crystal & space group & theory & remark & net magnetic moment [μB/formula unit] \\
\hline
CrCoB & Fmmm & HSE12 & - & 2.10 \\
chalcopyrite GaAlAs2 & No. 122 & r2SCAN+rVV10 & - & 0.00 \\
AgPtSe2 & P-1 & r2SCAN+rVV10 & - & 0.00 \\
Cs2CdNiF6 & No. 225 & r2SCAN & not the ground state & 2.0 \\
PbO-type FeTe & - & r2SCAN & other calculations of this phase find no net moment & 2.43 \\
MgSnF6 & R-3 & PBE & - & 0.00 \\
TbY2AuZn2 & No. 164 & PBEsol & another spin order may be lower & 5.94 \\
Ir2Zn & No. 164 & r2SCAN+rVV10 & - & 0.00 \\